Calculated properties

1. Cs2USb2S6 (C2/m): r²SCAN+rVV10 per-atom electron population of the occupied Cs(5p) states 6.0, VBM-referenced center of mass of the occupied Cs 5p partial DOS -7.75 eV, per-atom electron population of the occupied U(6d) states 2.9, per-atom electron population of the occupied U(5f) states 2.8, VBM-referenced center of mass of the occupied U 5f partial DOS -1.34 eV, per-atom electron population of the occupied Sb(5s) states 1.8
2. ordered SrZr0.5Ti0.5O3 (C2/m), (001) plane strained biaxially by +1.6%, remaining dimensions unchanged: r²SCAN+D3(BJ)-ATM ε_s 129.2
3. Zr2AgAl (I4/mmm): EAM (force field) elastic constant C44 39.11 GPa, isotropic Poisson ratio (VRH) 0.401, aggregate compressional wave velocity V_P 4.473 km s⁻¹, transverse sound velocity v_t of the polycrystalline aggregate 1.820 km s⁻¹, Debye temperature (elastic) 223.9 K
4. FePt2Ni (C2/m): HSE12s (remark: doubtful: the cell isn't fully relaxed) density of electronic states g(E) within roughly 0.4 eV on either side of the Fermi level 0.197 states/eV per atom, electron spin polarization in an energy window around E_F -12.20 %, largest local magnetic moment (spin contribution) 3.632 Bohr magnetons
5. Tl3Tm2SbS6 (C2/m): r²SCAN+rVV10 d_NN(Tm–S) 2.70 Å, d_NN(Sb–S) 2.75 Å, d_NN(Tl–S) 3.17 Å
6. BaYZn2Ge2 (P-3m1): DFT-PBEsol density of electronic states g(E) within roughly 0.2 eV on either side of the Fermi level 0.610 states/eV per atom, modulus of rigidity (Hill average) 41.39 GPa, E_Hill 101.8 GPa, elastic constant C11 137.9 GPa, elastic constant C12 36.19 GPa, elastic constant C13 37.15 GPa
7. ZrTi2SnSe8 (P2/m), 2D sheet, 1 ML: r²SCAN+D3(BJ) energy of cleavage 0.36 J/m²
8. RbCeIn2I6 (R3): r²SCAN+U DOS effective mass m_d* of the conduction band 29 m₀, effective conduction band density of states (300 K) 3.9e+21 cm⁻³, energy difference from the first conduction band to the next with the same spin 0.00 eV, opposite-spin CB edge relative to the overall CB minimum 0.89 eV, hole effective mass 0.86 m₀, valence-band density-of-states effective mass 0.76 m₀
9. CrPaZrO6 (P-31c): r²SCAN+U magnetization M 0.33 μB/atom
10. YCo3H2 (R-3m): DFT-r2SCAN crystallographic density D_x 6.90 g/cm3
11. SrLaGa3O7 (Cmm2), interstitial H, in the growth that favours it most: r²SCAN with HSE06 band edges formation energy (E_F = E_g/2) 0.27 eV
12. LaSc4Mg5 (P4/mmm): DFT-r2SCAN magnetization M 0.00 μB/atom